DFT results

crystal; symmetry; functional; result
chalcopyrite magnesium silicon phosphide; -; GGA-PBEsol; "unit cell volume 331.0 Å³; number of formula units Z 4"
Se3S; No. 152; r²SCAN; unit cell volume (12 atoms) 346.8 Å³
Pb2Mg2Rb3Cs; No. 6; r²SCAN; "unit cell volume 364.2 Å³; number of formula units Z 1"
TaNbMo3Mn; R3m; MACE-MPA-0 (machine-learned potential); "conventional cell volume (hexagonal axes, 18 atoms) 285.6 Å³; volume per atom 15.87 Å³"
Li3Fr2Br5; No. 12; r²SCAN; "unit cell volume 651.1 Å³; number of formula units Z 2"
Ag2InGaS4; I-4; r2SCANh; "conventional cell volume 368.0 Å³; number of formula units Z 2"
CuCo2VZr2; No. 12; HSE12s; unit cell volume (Z = 2) 174.5 Å³
NbNdB2S; No. 156; GGA-PBE; "unit cell volume 70.65 Å³; number of formula units Z 1"
IrLu6Te2; No. 189; r²SCAN; "volume of the conventional unit cell 223.9 Å³; number of formula units Z 1; volume per atom 24.88 Å³"
BiSc6Sb2S3; No. 12; GGA-PBEsol; "volume of the conventional unit cell (Z = 2) 495.8 Å³; volume per atom 20.66 Å³"
TaBiBa2O6; No. 14; r²SCAN; "conventional cell volume 314.8 Å³; number of atoms in the cell 20"
Hf3Ti3Ir2; R32; HISS; "volume of the unit cell (hexagonal axes) 416.7 Å³; number of formula units Z 3"
Ti5CuGa3; P63/mcm; r²SCAN; "cell volume 280.4 Å³; number of atoms in the cell 18"
ScYTe; No. 129; SOGGA; "unit cell volume 143.6 Å³; number of atoms in the cell 6"
Ta3Co3Ge2Si; P-6; GGA-PBEsol; "unit cell volume (Z = 1) 121.6 Å³; volume per atom 13.51 Å³"
CdZnPbHgS4; No. 8; HSE; "unit cell volume 411.5 Å³; number of formula units Z 2"
KLuMnSe3; Cmcm; r2SCAN+rVV10; volume of the unit cell (24 atoms) 633.4 Å³
LiSnGaF6; P312; mBEEF; volume of the unit cell (Z = 1) 119.4 Å³
double perovskite AgCs2AsBr6; -; r²SCAN; "unit cell volume (40 atoms) 1318 Å³; volume per atom 32.95 Å³"
V5CaO7; No. 4; r2SCAN+U; "unit-cell volume 270.4 Å³; number of formula units Z 2; volume per atom 10.40 Å³"
Mn4BaO5; No. 71; r2SCAN+U; volume of the conventional unit cell (20 atoms) 257.0 Å³
Nb2TaHfN4; No. 123; SevenNet-0 (machine-learned potential); volume of the conventional unit cell (Z = 1) 91.72 Å³
Be2Mg5ZnS8; C2; r²SCAN; "volume of the unit cell 637.5 Å³; number of formula units Z 2; volume per atom 19.92 Å³"
C17H17N3O; P21; r2SCAN+rVV10; "cell volume 672.6 Å³; number of atoms in the cell 76"
Sn4Ag3Au2Cu3; No. 10; SevenNet-0 (machine-learned potential); unit cell volume (12 atoms) 231.2 Å³
LuNaK2F6; No. 87; SevenNet-0+D3(BJ) (machine-learned potential); "volume of the conventional unit cell 321.9 Å³; number of formula units Z 2"
cubic calcium titanium oxide; -; GGA-PBE; "unit cell volume 58.40 Å³; number of formula units Z 1"
CS2 (carbon disulphide); No. 15; PET-OMAD-S+D3(BJ) (machine-learned potential); cell volume (12 atoms) 279.8 Å³
TaI3Br; No. 5; r2SCAN+rVV10; unit cell volume (20 atoms) 697.6 Å³
SnMgK2Br6; No. 14; r2SCAN+rVV10; "volume of the conventional unit cell 621.4 Å³; number of atoms in the cell 20"
barium metal-I; -; optB88-vdW; volume of the conventional unit cell (2 atoms) 117.8 Å³
InP (indium(III) phosphide); -; SevenNet-l3i5 (machine-learned potential); volume of the conventional unit cell (Z = 4) 211.2 Å³